{"compound": "ordered Hg0.5Zn0.5Se", "space_group": "R3m, #160", "method": "AFQMC on cohesion (against r2SCAN+rVV10)", "change in cohesive energy on going from DFT to auxiliary-field QMC [eV per atom]": -0.13}
{"compound": "InGeS3", "space_group": "P-31m", "method": "AFQMC on cohesion (against r2SCAN)", "change in cohesive energy on going from DFT to auxiliary-field QMC [eV per atom]": 0.10}
{"compound": "BiScO4", "space_group": "P2/c", "method": "AFQMC on cohesion (against r2SCAN)", "change in cohesive energy on going from DFT to auxiliary-field QMC [eV per atom]": -0.04}